Computed values

[r²SCAN] H4Si6CO12 in No. 166: crystallographic density D_x = 1.58 g cm⁻³, energy relative to competing phases = 16 meV atom⁻¹, cohesion energy = 5.84 eV per atom
[r²SCAN] RbN3 in No. 123, +3% biaxial strain parallel to (100): lattice constant c = 5.740 Å, crystallographic density D_x = 2.601 g cm⁻³, ⟨d_NN⟩ = 1.676 Å, shortest N–neighbor distance in the first coordination shell = 1.183 Å, maximum distance from N to its first-shell neighbors = 1.183 Å [lab value: unstrained RbN3 (tetragonal, I4/mcm): density 2.79 g/cm³ (298 K)]
[r²SCAN+U] BaMn2(PO4)2 in R-3: volume = 12.7 Å^3/atom
[vdW-DF-cx] Ta2TeSe3 in No. 186: formation energy = -0.69 eV per atom